First-principles data

MgSn$_{2}$Bi$_{2}$ in Cmc2$_{1}$ was studied in PET-MAD-S 1.6 (machine-learned potential) (remark: doubtful), where its softest optical mode frequency at q = 0 (negative if unstable) equals 24.64 cm-1.
Ti$_{5}$Mo$_{3}$ in Cmmm was studied in PBEsol, where its softest optical mode frequency at q = 0 (negative if unstable) equals 107.9 cm-1, its electron-phonon coupling constant λ equals 0.961 and its electron mean free path at 300 K equals 2.054 nm.
Within HSE06, HfIn$_{3}$N$_{4}$ in Pm$\bar{3}$m (+0.8% biaxial strain in the (110) plane) is found to have a softest optical mode frequency at q = 0 (negative if unstable) of 95.78 cm-1.
Within PBEsol, Cu$_{2}$ZrSe$_{3}$ in C2/m is found to have a softest optical mode frequency at q = 0 (negative if unstable) of 43.33 cm-1, a lattice thermal conductivity (κ$_{xx}$ + κ$_{yy}$ + κ$_{zz}$)/3 at 300 K of 2.029 W/m·K and an isotropic average of the lattice thermal conductivity tensor at 300 K in the absence of isotopic disorder of 2.035 W/m·K.
Sr$_{2}$MnO$_{2}$Cl$_{2}$ in I4/mmm (-1.6% uniaxial strain along [001]) was studied in PET-OMat-S (machine-learned potential), where its softest optical mode frequency at q = 0 (negative if unstable) equals 80.64 cm-1.
fergusonite YNbO$_{4}$ in C2/c was studied in r2SCAN, where its softest optical mode frequency at q = 0 (negative if unstable) equals 131.3 cm-1, its lattice thermal conductivity (κ$_{xx}$ + κ$_{yy}$ + κ$_{zz}$)/3 at 300 K equals 4.992 W/m·K and its isotropic average of the lattice thermal conductivity tensor at 300 K in the absence of isotopic disorder equals 4.994 W/m·K.
Within PET-OMat-S (machine-learned potential), TiWPtAl$_{5}$ in Pmm2 is found to have a softest optical mode frequency at q = 0 (negative if unstable) of 83.13 cm-1.
ScAgCd2 in Fm-3m (-0.8% biaxial strain in the (111) plane) was studied in PBEsol, where its softest optical mode frequency at q = 0 (negative if unstable) equals 108.7 cm-1.